Hf2Co12B7 (space group P-6)
functional: r2SCAN
enthalpy of formation: -0.30 eV/atom

HfTi3Ni2 (space group Cmcm)
functional: r2SCAN
enthalpy of formation: -0.27 eV/atom

CaMgSn (space group P63mc)
functional: r2SCAN
enthalpy of formation: -0.60 eV/atom

FeTi6TaO16 (space group C2/m)
functional: r²SCAN+U
enthalpy of formation: -3.11 eV/atom